Formula	Symmetry	Theory	ωLO,max [cm^-1]	observed
Cd2HgS3	Cmc2_1, No. 36	r2SCAN and r2SCAN+rVV10	301	-
TiFe3Bi3SrO12	R3, No. 146	r2SCAN+U and HSE06	766	-
ZnRb3Br5	Pnma, No. 62	r2SCAN and r2SCAN+rVV10	245	-
rubidium bichromate (Rb2Cr2O7)	C2/c, No. 15	r2SCAN	1040	-
anhydrous chrome alum (KCr(SO4)2)	P-3, No. 147	r2SCAN+U and HSE06	1287	-
IrMnSrO6	P312, No. 149	r2SCAN+U and HSE06	710	-
C14 Be2Cr	-	r2SCAN and HSE06	698	-
BaPtAs2O8	C2/m, No. 12	r2SCAN	903	-
RuCoBaO6	P312, No. 149	r2SCAN+U and HSE06	706	-
gallium mononitride (GaN)	P4_2/mnm, No. 136	r2SCAN	783	GaN (P63mc): zone-centre LO phonon 92 meV (approximate)
Gd2Si2O7	P21/c	r2SCAN and HSE06	1061	-
Sr4Sb6O19	I23, No. 197	r2SCAN	777	-
anti-Ruddlesden-Popper Sr4P2O	I4/mmm	r2SCAN and r2SCAN+rVV10	428	-
Nd4S3Br6	C2/c	r2SCAN and r2SCAN+rVV10	333	-
Mg2BaP2	P-3m1, No. 164	r2SCAN and r2SCAN+rVV10	372	-
SrLiN	P4_2/mmc, No. 131	r2SCAN	647	-
Co2TeO3Cl2	P2_1/m, No. 11	r2SCAN+U+rVV10 and HSE06	790	-
Na4Al3Ge3O12Br	P-43n	r2SCAN	932	-
Gd2GeO5	Pnma, No. 62	r2SCAN and HSE06	831	-
Sr3NiIrO6	R-3c	PBEsol+U	628	-
AlGaMgSe4	I-4, No. 82	r2SCAN and r2SCAN+rVV10	398	-
Ga2MoO6	P42/mnm	r2SCAN	786	-
Cr4CoMgO8	I-4m2, No. 119	r2SCAN+U and HSE06	729	-
dibarium magnesium disilicate (Ba2MgSi2O7)	C2/c, No. 15	r2SCAN	1054	-